First-principles data

Q: What does DFT-r2SCAN give for AgHfPO5 in C2/c?
A: The cell volume V (Z = 4) is 419.5 Å³ and the volume per atom is 13.11 Å³.

Q: What does DFT-PBE give for CuGaSn in I4mm?
A: The cell volume V is 114.9 Å³, the number of atoms in the cell is 6 and the volume per atom is 19.15 Å³.

Task: estimate the PET-OMAD-S+D3(BJ) (machine-learned potential) result for ordered RhAsSe0.5S0.5 in P2_1.
Answer: unit cell volume (12 atoms) 193.7 Å³

Q: What does DFT-PBE give for Be2InN2Cl in P-6m2?
A: The volume of the conventional unit cell is 68.17 Å³, the number of formula units Z is 1 and the volume per atom is 11.36 Å³.